First-principles data

| Compound | Space group | Functional | Result |
|---|---|---|---|
| monoclinic Y5S7 | C2/m, No. 12 | r2SCAN | elastic modulus c46 -0.9 GPa |
| monoclinic Li4FeRuO6 | C2, No. 5 | r²SCAN+U | elastic modulus c46 -18.4 GPa |
| tetragonal YNi2P2 | P4/nmm, No. 129 | r2SCAN | elastic modulus c11 231 GPa; elastic modulus c12 106 GPa; elastic modulus c13 115 GPa; elastic modulus c33 254 GPa; elastic modulus c44 89.7 GPa; elastic modulus c66 55.7 GPa |
| orthorhombic TiMo11 | Cmmm, No. 65 | r2SCAN | elastic modulus c11 405 GPa; elastic modulus c12 214 GPa; elastic modulus c13 154 GPa; elastic modulus c22 409 GPa; elastic modulus c23 152 GPa; elastic modulus c33 468 GPa |